FeScIrO6 (space group P3) by r2SCAN+U => cell volume V (18 atoms) 198.5 Å³